{"compound": "PdRu8", "space_group": "I4/mmm", "method": "MACE-MPA-0 (machine-learned potential)", "volume of the conventional unit cell (Z = 2) [Å³]": 255.2}
{"compound": "hexagonal CrSnO2", "space_group": "P63/mmc", "method": "DFT (r2SCAN)", "volume of the conventional unit cell (Z = 2) [Å³]": 106.1}
{"compound": "trigonal TiNbMn4", "space_group": "P-3m1", "method": "HSE03", "volume of the conventional unit cell [Å³]": 149.0, "number of atoms in the cell": 12}
{"compound": "hexagonal InScO3", "space_group": "P63/mmc", "method": "DFT (PBEsol)", "volume of the conventional unit cell [Å³]": 127.8, "number of formula units Z": 2}
{"compound": "rhombohedral Ti2PSe2", "space_group": "R-3m", "method": "r2SCAN+rVV10", "volume of the conventional unit cell (hexagonal axes, 15 atoms) [Å³]": 287.2}
{"compound": "trigonal TaZrMoS6", "space_group": "P3m1", "method": "r2SCAN+D3(BJ)", "volume of the conventional unit cell (Z = 1) [Å³]": 177.4, "volume per atom [Å³]": 19.72}
{"compound": "cubic Li2Pd3B", "space_group": "P4332", "method": "DFT (r2SCAN)", "volume of the conventional unit cell [Å³]": 310.8, "number of atoms in the cell": 24, "volume per atom [Å³]": 12.95}
{"compound": "SnHg3SeTe3", "space_group": "R3m", "method": "PET-OMAD-S (machine-learned potential)", "volume of the conventional unit cell (hexagonal axes) [Å³]": 640.2, "number of atoms in the cell": 24, "volume per atom [Å³]": 26.68}
{"compound": "trigonal MgCd2Zn3S6", "space_group": "P31m", "method": "hybrid DFT (HSE06)", "volume of the conventional unit cell (12 atoms) [Å³]": 266.4}
{"compound": "monoclinic WTiV2O8", "space_group": "C2/m", "method": "PET-OMat-S (machine-learned potential)", "volume of the conventional unit cell (24 atoms) [Å³]": 267.5, "volume per atom [Å³]": 11.15}
{"compound": "rhombohedral Mg2CdZnSe4", "space_group": "R3m", "method": "MS-PBEl", "volume of the conventional unit cell (hexagonal axes) [Å³]": 638.6, "number of atoms in the cell": 24}
{"compound": "NiMn5O12", "space_group": "C2/m", "method": "r2SCAN+U+rVV10", "volume of the conventional unit cell [Å³]": 371.2, "number of formula units Z": 2}
{"compound": "HfScCu", "space_group": "I4mm", "method": "DFT (r2SCAN)", "volume of the conventional unit cell (Z = 2) [Å³]": 113.7, "volume per atom [Å³]": 18.95}
{"compound": "orthorhombic CaSrZnBi2", "space_group": "Cmc21", "method": "hybrid DFT (HSE06)", "volume of the conventional unit cell (Z = 4) [Å³]": 652.2, "volume per atom [Å³]": 32.61}
{"compound": "Th5Si3", "space_group": "P63/mcm", "method": "DFT (r2SCAN)", "volume of the conventional unit cell [Å³]": 434.1, "number of formula units Z": 2, "volume per atom [Å³]": 27.13}
{"compound": "rhombohedral Sc4NiPt2Cu", "space_group": "R-3m", "method": "PET-OMat-S (machine-learned potential)", "volume of the conventional unit cell (hexagonal axes, Z = 3) [Å³]": 415.3}
{"compound": "hexagonal ZrRhGa", "space_group": "P-6m2", "method": "vdW-DF-cx", "volume of the conventional unit cell [Å³]": 49.54, "number of formula units Z": 1}
{"compound": "trigonal Zn2SeTe", "space_group": "P3m1", "method": "SevenNet-0 (machine-learned potential)", "volume of the conventional unit cell [Å³]": 106.4, "number of formula units Z": 1}
{"compound": "trigonal SiSe2 (silicon diselenide)", "space_group": "P-3m1", "method": "DFT (LDA)", "volume of the conventional unit cell (3 atoms) [Å³]": 61.48}
{"compound": "CuV2S4", "space_group": "Fd-3m", "method": "DFT (PBE)", "volume of the conventional unit cell (56 atoms) [Å³]": 951.4}
{"compound": "monoclinic MgCd2Sc6In3", "space_group": "C2/m", "method": "MACE-MPA-0 (machine-learned potential)", "volume of the conventional unit cell (Z = 2) [Å³]": 541.8}
{"compound": "orthorhombic OsTe2 (osmium ditelluride)", "space_group": "Pnnm", "method": "DFT (r2SCAN)", "volume of the conventional unit cell (Z = 2) [Å³]": 139.4}
{"compound": "Zn6S3Se2Te", "space_group": "P-4m2", "method": "Stillinger-Weber (force field)", "volume of the conventional unit cell (12 atoms) [Å³]": 270.1}
{"compound": "monoclinic ThPo2Br2", "space_group": "C2/m", "method": "DFT (PBEsol)", "volume of the conventional unit cell (Z = 4) [Å³]": 696.9}
{"compound": "orthorhombic Hg2Cd3S2Te3", "space_group": "Imm2", "method": "BEEF-vdW", "volume of the conventional unit cell [Å³]": 663.1, "number of formula units Z": 2}
{"compound": "orthorhombic La8Au2Al", "space_group": "Imm2", "method": "DFT (r2SCAN)", "volume of the conventional unit cell [Å³]": 694.1, "number of atoms in the cell": 22}
{"compound": "cubic IrPdCuAl", "space_group": "F-43m", "method": "N12", "volume of the conventional unit cell (16 atoms) [Å³]": 212.7, "volume per atom [Å³]": 13.29}
{"compound": "Al4Co3Ru", "space_group": "Im-3m", "method": "PET-MAD-S 1.6 (machine-learned potential)", "volume of the conventional unit cell (16 atoms) [Å³]": 190.1}
{"compound": "trigonal ScInAl2N4", "space_group": "P3m1", "method": "PET-OMat-S+D3(BJ) (machine-learned potential)", "volume of the conventional unit cell (8 atoms) [Å³]": 101.2, "volume per atom [Å³]": 12.65}
{"compound": "monoclinic Co3PdNi4", "space_group": "C2/m", "method": "SevenNet-0 (machine-learned potential)", "volume of the conventional unit cell (Z = 2) [Å³]": 183.4}
{"compound": "trigonal CTe2 (carbon ditelluride)", "space_group": "P-3m1", "method": "SCAN+rVV10", "volume of the conventional unit cell (3 atoms) [Å³]": 62.45}
{"compound": "cubic K2WCl6 (potassium hexachlorotungstate(IV))", "space_group": "Fm-3m", "method": "DFT (PBE)", "volume of the conventional unit cell [Å³]": 1018, "number of atoms in the cell": 36}